When amorphous Mo72Al28 is calculated with DFT-r2SCAN (remark: a learned potential made the glass; some cells are partly ordered; not converged), the Seebeck coefficient S at room temperature is 0.2 uV/K.
We ran DFT-r2SCAN on Ni0.44Ti0.27Al0.19P0.1 glass (remark: a learned potential made the glass; some cells are partly ordered; not converged) and found that its Seebeck coefficient S at room temperature is 2.1 uV/K.
When W0.78Ti0.22 glass is calculated with DFT-r2SCAN (remark: a learned potential made the glass; some cells are partly ordered; not converged), the Seebeck coefficient S at room temperature is 1.1 uV/K.
When W0.24Si0.36N0.4 glass is calculated with DFT-r2SCAN (remark: a learned potential made the glass; the alloy has partly unmixed; not converged), the Seebeck coefficient S at room temperature is 20.6 uV/K.
When Cu0.56B0.22P0.22 glass is calculated with DFT-r2SCAN (remark: a learned potential made the glass; not converged), the Seebeck coefficient S at room temperature is 4.5 uV/K.